DFT-r2SCAN predicts that orthorhombic Ca<sub>2</sub>Pd<sub>2</sub>ZnAl (No. 72) (remark: metallic, and in good metals electrons carry most of the heat) has a ratio of bulk to shear moduli (K/G) of 2.76, a longitudinal wave speed c<sub>L</sub> of 4.09 km s⁻¹, a transverse sound velocity of 2.02 km s⁻¹, a mean sound speed of 2.27 km s⁻¹, a Debye temperature (Θ<sub>D</sub>) of 244 K and a lower limit of lattice thermal conductivity of 0.59 W/(m·K).

DFT-r2SCAN predicts that tetragonal Ni<sub>7</sub>GaAs<sub>2</sub> (No. 139) has a hyperbolic bandwidth of 0.00 eV and an absorptive part ε<sub>2</sub> of the interband dielectric function averaged from 800 to 2500 nm of 47.

DFT-r2SCAN predicts that W 4f core-level photoemission in tungstenite (WS<sub>2</sub>) (No. 194) (reference: tungsten, in space group 229) has a VBM-referenced binding energy (BE) of 32.27 eV, a XPS binding energy shift of 0.87 eV, an initial-state BE shift of 0.61 eV and a relaxation contribution to the binding energy shift of 0.27 eV.

DFT-r2SCAN gives BaRuO3 (P3m1) (remark: elastically unstable) an elastic modulus c<sub>11</sub> of 130 GPa, an elastic modulus c<sub>12</sub> of 47.4 GPa, an elastic modulus c<sub>13</sub> of 12.5 GPa, an elastic modulus c<sub>33</sub> of 243 GPa, an elastic modulus c<sub>44</sub> of -0.6 GPa and an elastic modulus c<sub>14</sub> of -1.3 GPa.

DFT-r2SCAN gives orthorhombic Sr<sub>2</sub>CeO<sub>4</sub> (No. 55) (at 600 K) a κ<sub>lat</sub> (a axis) of 2.8 W/(m·K), a b-axis lattice thermal conductivity of 2.7 W/(m·K) and a lattice thermal conductivity κ<sub>l</sub> in the c direction of 3.9 W/(m·K).

DFT-r2SCAN predicts that Mo3S4 (R-3) has a theoretical band-gap energy of 0.00 eV. When it is measured, the band gap is 0 eV (Mo6PbS8 type, a metal, no gap).

r²SCAN+rVV10 with HSE06 band edges predicts that Fm-3m Na<sub>2</sub>Te(110) with an I4/mmm CaO<sub>2</sub>(001) overlayer has a VBO (film relative to the substrate) of -1.55 eV and a CBO (film relative to the substrate) of 0.843 eV.

r²SCAN+rVV10 with HSE06 band edges gives Nd substituting for Te in beta-TeO<sub>2</sub> (No. 61) (in the growth that favours it most) (remark: further charges may be stable) a defect formation energy E^f for a mid-gap Fermi level of 1.41 eV.

PET-OMAD-S (machine-learned potential) predicts that Sc2CdSi2 (P4/mbm) has a lowest q = 0 optical phonon frequency ν<sub>opt</sub> (minus sign if imaginary) of 61.81 cm⁻¹.

DFT-r2SCAN predicts that orthorhombic Cs<sub>3</sub>AuGe<sub>4</sub> (No. 59) (at 300 K) has a median speed of heat-carrying phonons along the lowest-κ direction of 0.77 km s⁻¹ and a median τ of heat-carrying phonons along the direction of lowest κ of 11 ps.

DFT-r2SCAN predicts that orthorhombic LaRh<sub>3</sub>BP (No. 63) has a maximum ρλ over the transport axes of 40.0 ×10⁻¹⁶ Ω m².

r²SCAN+rVV10 predicts that monoclinic Rb<sub>2</sub>AsS<sub>3</sub> (No. 12) has a formation energy per atom of -0.93 eV atom⁻¹.

r²SCAN+rVV10 gives amorphous Si87B13 oxynitride with 31% N (remark: a learned potential made the glass; the cells have voids) an electronic dielectric constant ε<sub>el</sub> of 2.65 and a static relative permittivity of 4.84.

DFT-r2SCAN gives orthorhombic Li<sub>2</sub>PdO<sub>2</sub> (No. 71) (at 300 K) a cubic force at classical thermal amplitudes (% of harmonic) of 19, a percentage of the inverse lifetime of heat-carrying phonons due to four-phonon collisions of 8 and a wave-like tunneling share of κ<sub>L</sub> in percent of 1.

r²SCAN+rVV10 predicts that PX-phase PbTiO<sub>3</sub> has a B<sub>0</sub> of 73 GPa. In experiments on PbTiO3 (tetragonal perovskite, P4mm), the bulk modulus is 85.7 GPa (X-ray diffraction).

DFT-r2SCAN predicts that cubic Y<sub>2</sub>Zr<sub>2</sub>O<sub>7</sub> (No. 227) has an elastic modulus c<sub>11</sub> of 319 GPa, an elastic modulus c<sub>12</sub> of 106 GPa and an elastic modulus c<sub>44</sub> of 90.4 GPa.

r²SCAN+rVV10 gives a (001)-oriented orthorhombic BaLa<sub>2</sub>Te<sub>4</sub> surface (No. 63) (top layer half a layer of BaTe, then Te) a γ<sub>surf</sub> of 0.55 J/m^2.

DFT-r2SCAN predicts that monoclinic Y<sub>2</sub>NiSn (No. 11) has a mean atoms-in-molecules (AIM) charge on Y of 1.58 e, a mean atoms-in-molecules (AIM) charge on Ni of -1.52 e and a mean atoms-in-molecules (AIM) charge on Sn of -1.64 e.

DFT-r2SCAN gives monoclinic ZnIn<sub>6</sub>Bi (No. 12) an absolute value of eQV_zz/h at the bismuth nucleus of 150 MHz and a highest Bi NQR frequency of 24.4 MHz.

r²SCAN+U predicts that double perovskite Ca<sub>2</sub>CrSbO<sub>6</sub> has an rms displacement of Ca along the a axis at 298 K of 0.076 Å, a root mean square displacement (RMSD) of Ca along the crystallographic b axis at 298 K of 0.076 Å, a u<sub>rms</sub>,∥c(Ca, 298 K) of 0.078 Å, an rms displacement of Cr along the a axis at 298 K of 0.054 Å, a root mean square displacement (RMSD) of Cr along the crystallographic b axis at 298 K of 0.054 Å and a u<sub>rms</sub>,∥c(Cr, 298 K) of 0.053 Å.

r²SCAN+U predicts that O'3-NaNiO<sub>2</sub> has a net magnetization of 0.00 Bohr magnetons per atom.

SG4 predicts that trigonal Sn<sub>2</sub>Ge<sub>7</sub>Si<sub>3</sub> (No. 156) (+1.5% shear strain between [1-100] and [11-20]) has a lowest q = 0 optical phonon frequency ν<sub>opt</sub> (minus sign if imaginary) of 29.83 cm⁻¹.

WC predicts that tetragonal CaY<sub>2</sub>As<sub>2</sub> (No. 127) (remark: doubtful: it includes the strain energy of another functional's geometry) has a formation energy per atom of -1.21 eV atom⁻¹.

DFT-r2SCAN predicts that La2Cu3GaAl4 (P-4m2) has a CIE L* of 78, a colour parameter a* of 2, a CIELAB yellow-blue coordinate b* of -2 and a C*<sub>ab</sub> of 3.